crystal & symmetry & system & functional & remark & result \\
\hline
beta-gallium(III) oxide & - & Ge$_{\mathrm{Ga}}$-C$_{\mathrm{O}}$ & HSE & the host may rearrange around C_O–Ge_Ga(+7); C_O–Ge_Ga(+7) may not be converged; C_O(+5) may not be converged & E$_b$ (energy cost of separating the pair) for C$_{\mathrm{O}}^{•••••}$ + Ge$_{\mathrm{Ga}}^{•}$ + h⁺ ⇌ (C$_{\mathrm{O}}$–Ge$_{\mathrm{Ga}}$)$^{•••••••}$ -0.59 eV \\
beta-Si3N4 & P63/m & C on Si's site next to a vacancy of Si & HSE & C_Si–v_Si(-4) may not be converged; C_Si–v_Si can rearrange into a lower defect; v_Si(-4) may not be converged; v_Si can rearrange into a lower defect & E$_b$ (energy cost of separating the pair) for C$_{\mathrm{Si}}^{×}$ + V$_{\mathrm{Si}}$′′′′ ⇌ (C$_{\mathrm{Si}}$–V$_{\mathrm{Si}}$)′′′′ 0.96 eV \\
GaSb (gallium antimonide) & - & Ga$_{\mathrm{Sb}}$-Be$_{\mathrm{Ga}}$ & HSE & Ga_Sb(0) may not be converged & E$_b$ (energy cost of separating the pair) for Be$_{\mathrm{Ga}}$′ + Ga$_{\mathrm{Sb}}^{×}$ ⇌ (Be$_{\mathrm{Ga}}$–Ga$_{\mathrm{Sb}}$)′ 0.14 eV \\
α-quartz silica & P3$_2$21 & K$_{\mathrm{i}}$-Al$_{\mathrm{Si}}$ & PBE0 & the host may rearrange around Al_Si–K_i(-2); some electrons of Al_Si–K_i(-2) may be the host's own; the host may rearrange around K_i(-1) & E$_b$ (energy cost of separating the pair) for Al$_{\mathrm{Si}}$′ + K$_{\mathrm{i}}$′ ⇌ (Al$_{\mathrm{Si}}$–K$_{\mathrm{i}}$)′′ 0.01 eV \\
cubic indium(III) oxide & - & V$_{\mathrm{In}}$-Zn$_{\mathrm{In}}$ & r²SCAN & the host may rearrange around Zn_In–v_In(0); the host may rearrange around v_In(+1) & E$_b$ (energy cost of separating the pair) for Zn$_{\mathrm{In}}$′ + V$_{\mathrm{In}}^{•}$ ⇌ (Zn$_{\mathrm{In}}$–V$_{\mathrm{In}}$)$^{×}$ 1.13 eV \\
monoclinic zirconium dioxide & - & Ga$_{\mathrm{Zr}}$-Ca$_{\mathrm{Zr}}$ & PBE0 & the host may rearrange around Ca_Zr–Ga_Zr(-1); the host may rearrange around Ca_Zr(0); a level of Ca_Zr–Ga_Zr may be missing & E$_b$ (energy cost of separating the pair) for Ca$_{\mathrm{Zr}}^{×}$ + Ga$_{\mathrm{Zr}}$′ ⇌ (Ca$_{\mathrm{Zr}}$–Ga$_{\mathrm{Zr}}$)′ 1.10 eV \\
Si (silicon) & - & Cr$_{\mathrm{i}}$-Au$_{\mathrm{Si}}$ & HSE & - & E$_b$ (energy cost of separating the pair) for Au$_{\mathrm{Si}}^{×}$ + Cr$_{\mathrm{i}}^{•}$ ⇌ (Au$_{\mathrm{Si}}$–Cr$_{\mathrm{i}}$)$^{•}$ 0.96 eV; E$_b$ (energy cost of separating the pair) for Au$_{\mathrm{Si}}$′ + Cr$_{\mathrm{i}}^{•}$ ⇌ (Au$_{\mathrm{Si}}$–Cr$_{\mathrm{i}}$)$^{×}$ 1.40 eV; E$_b$ (energy cost of separating the pair) for Au$_{\mathrm{Si}}$′ + Cr$_{\mathrm{i}}^{×}$ ⇌ (Au$_{\mathrm{Si}}$–Cr$_{\mathrm{i}}$)′ 1.52 eV \\
baddeleyite-type hafnia & - & V$_{\mathrm{Hf}}$-Ti$_{\mathrm{Hf}}$ & r²SCAN & the host may rearrange around Ti_Hf–v_Hf(0); Ti_Hf–v_Hf can rearrange into a lower defect; the host may rearrange around v_Hf(0) & E$_b$ (energy cost of separating the pair) for Ti$_{\mathrm{Hf}}^{×}$ + V$_{\mathrm{Hf}}^{×}$ ⇌ (Ti$_{\mathrm{Hf}}$–V$_{\mathrm{Hf}}$)$^{×}$ 0.42 eV \\
tetragonal rutile tin dioxide & - & N$_{\mathrm{O}}$-Al$_{\mathrm{Sn}}$ & HSE & the host may rearrange around Al_Sn–N_O(0) & E$_b$ (energy cost of separating the pair) for neutral defects 0.61 eV \\
hexagonal lanthana & - & Y$_{\mathrm{La}}$-Y$_{\mathrm{La}}$ & HSE & a level of Y_La(-1) may be missing & E$_b$ (energy cost of separating the pair) for n-type limit, E$_F$ = E$_c$ -0.21 eV \\
diamond (carbon) & - & As$_{\mathrm{C}}$-Al$_{\mathrm{C}}$ & r²SCAN & - & E$_b$ (energy cost of separating the pair) for Al$_{\mathrm{C}}^{•}$ + As$_{\mathrm{C}}^{•}$ ⇌ (Al$_{\mathrm{C}}$–As$_{\mathrm{C}}$)$^{••}$ 0.08 eV; E$_b$ (energy cost of separating the pair) for Al$_{\mathrm{C}}^{×}$ + As$_{\mathrm{C}}^{•}$ ⇌ (Al$_{\mathrm{C}}$–As$_{\mathrm{C}}$)$^{•}$ -0.16 eV; E$_b$ (energy cost of separating the pair) for Al$_{\mathrm{C}}$′ + As$_{\mathrm{C}}^{•}$ ⇌ (Al$_{\mathrm{C}}$–As$_{\mathrm{C}}$)$^{×}$ -0.35 eV \\
C-type yttria & - & O$_{\mathrm{i}}$-Al$_{\mathrm{Y}}$ & r²SCAN & - & E$_b$ (energy cost of separating the pair) for Al$_{\mathrm{Y}}^{•}$ + O$_{\mathrm{i}}^{•}$ ⇌ (Al$_{\mathrm{Y}}$–O$_{\mathrm{i}}$)$^{••}$ 0.85 eV; E$_b$ (energy cost of separating the pair) for Al$_{\mathrm{Y}}^{×}$ + O$_{\mathrm{i}}^{×}$ ⇌ (Al$_{\mathrm{Y}}$–O$_{\mathrm{i}}$)$^{×}$ 0.82 eV; E$_b$ (energy cost of separating the pair) for Al$_{\mathrm{Y}}^{×}$ + O$_{\mathrm{i}}$′′ ⇌ (Al$_{\mathrm{Y}}$–O$_{\mathrm{i}}$)′′ 0.07 eV \\
wurtzite beryllium oxide & - & Li$_{\mathrm{Be}}$-B$_{\mathrm{Be}}$ & PBE0 & some electrons of B_Be–Li_Be(-4) may be the host's own; B_Be–Li_Be(-4) may not be converged & E$_b$ (energy cost of separating the pair) for B$_{\mathrm{Be}}$′′′ + Li$_{\mathrm{Be}}$′ ⇌ (B$_{\mathrm{Be}}$–Li$_{\mathrm{Be}}$)′′′′ -1.40 eV \\
α-aluminum oxide & R-3c & Cu$_{\mathrm{i}}$-Mg$_{\mathrm{Al}}$ & PBE0 & the host may rearrange around Mg_Al–Cu_i(-2); Mg_Al–Cu_i can rearrange into a lower defect; the host may rearrange around Cu_i(-1) & E$_b$ (energy cost of separating the pair) for Mg$_{\mathrm{Al}}$′ + Cu$_{\mathrm{i}}$′ ⇌ (Mg$_{\mathrm{Al}}$–Cu$_{\mathrm{i}}$)′′ -0.08 eV \\
rutile germania & P4$_2$/mnm & V$_{\mathrm{Ge}}$-As$_{\mathrm{Ge}}$ & PBE0 & the host may rearrange around As_Ge–v_Ge(0); As_Ge–v_Ge can rearrange into a lower defect; the host may rearrange around v_Ge(-1); v_Ge can rearrange into a lower defect & E$_b$ (energy cost of separating the pair) for As$_{\mathrm{Ge}}^{•}$ + V$_{\mathrm{Ge}}$′ ⇌ (As$_{\mathrm{Ge}}$–V$_{\mathrm{Ge}}$)$^{×}$ 1.02 eV \\
4H-silicon carbide & - & Si$_{\mathrm{C}}$-C$_{\mathrm{Si}}$ & r²SCAN & - & E$_b$ (energy cost of separating the pair) for C$_{\mathrm{Si}}^{×}$ + Si$_{\mathrm{C}}^{•}$ ⇌ (C$_{\mathrm{Si}}$–Si$_{\mathrm{C}}$)$^{•}$ 2.36 eV; E$_b$ (energy cost of separating the pair) for C$_{\mathrm{Si}}^{×}$ + Si$_{\mathrm{C}}^{×}$ ⇌ (C$_{\mathrm{Si}}$–Si$_{\mathrm{C}}$)$^{×}$ 2.31 eV \\
h-boron nitride & - & C$_{\mathrm{N}}$-B$_{\mathrm{N}}$ & PBE0 & B_N–C_N(-3) may not be converged & E$_b$ (energy cost of separating the pair) for B$_{\mathrm{N}}$′′ + C$_{\mathrm{N}}$′ ⇌ (B$_{\mathrm{N}}$–C$_{\mathrm{N}}$)′′′ -1.83 eV \\
alpha-calcium fluoride & - & V$_{\mathrm{Ca}}$-O$_{\mathrm{F}}$ & PBE0 & O_F–v_Ca can rearrange into a lower defect & E$_b$ (energy cost of separating the pair) for O$_{\mathrm{F}}^{×}$ + V$_{\mathrm{Ca}}$′′ ⇌ (O$_{\mathrm{F}}$–V$_{\mathrm{Ca}}$)′′ 0.25 eV \\
cuprite (copper(I) oxide) & - & H$_{\mathrm{i}}$-N$_{\mathrm{O}}$ & HSE & - & E$_b$ (energy cost of separating the pair) for N$_{\mathrm{O}}$′ + H$_{\mathrm{i}}^{•}$ ⇌ (N$_{\mathrm{O}}$–H$_{\mathrm{i}}$)$^{×}$ 1.89 eV \\
diamond-cubic Ge & Fd-3m & As on Ge's site next to N on Ge's site & HSE & - & E$_b$ (energy cost of separating the pair) for p-type limit, E$_F$ = E$_v$ 0.49 eV; E$_b$ (energy cost of separating the pair) for E$_F$ = E$_v$ + E$_g$/2 1.17 eV; E$_b$ (energy cost of separating the pair) for n-type limit, E$_F$ = E$_c$ 1.17 eV; E$_b$ (energy cost of separating the pair) for neutral defects 1.54 eV \\
GaN (gallium nitride) & - & O$_{\mathrm{N}}$-Mg$_{\mathrm{Ga}}$ & HSE & - & E$_b$ (energy cost of separating the pair) for Mg$_{\mathrm{Ga}}$′ + O$_{\mathrm{N}}^{•}$ ⇌ (Mg$_{\mathrm{Ga}}$–O$_{\mathrm{N}}$)$^{×}$ 0.98 eV \\
InP (indium phosphide) & - & Sn$_{\mathrm{In}}$-Mg$_{\mathrm{In}}$ & r²SCAN & - & E$_b$ (energy cost of separating the pair) for Mg$_{\mathrm{In}}$′ + Sn$_{\mathrm{In}}^{•}$ ⇌ (Mg$_{\mathrm{In}}$–Sn$_{\mathrm{In}}$)$^{×}$ 0.29 eV \\
AlAs (aluminum arsenide) & - & Si$_{\mathrm{Al}}$-Si$_{\mathrm{Al}}$ & r²SCAN & - & E$_b$ (energy cost of separating the pair) for Si$_{\mathrm{Al}}^{•}$ + Si$_{\mathrm{Al}}^{•}$ ⇌ (Si$_{\mathrm{Al}}$–Si$_{\mathrm{Al}}$)$^{••}$ -0.35 eV \\
InGaZnO4 & P2/m & Si on Ga's site next to interstitial H, an ordered alloy & HSE & - & E$_b$ (energy cost of separating the pair) for Si$_{\mathrm{Ga}}^{•}$ + H$_{\mathrm{i}}^{•}$ ⇌ (Si$_{\mathrm{Ga}}$–H$_{\mathrm{i}}$)$^{••}$ -0.14 eV \\
ordered Hf$_{0.5}$Zr$_{0.5}$O$_2$ & Pc & O$_{\mathrm{i}}$-O$_{\mathrm{i}}$, an ordered alloy & r²SCAN & the host may rearrange around O_i(+2) & E$_b$ (energy cost of separating the pair) for O$_{\mathrm{i}}^{×}$ + O$_{\mathrm{i}}^{••}$ ⇌ (O$_{\mathrm{i}}$–O$_{\mathrm{i}}$)$^{••}$ 0.35 eV \\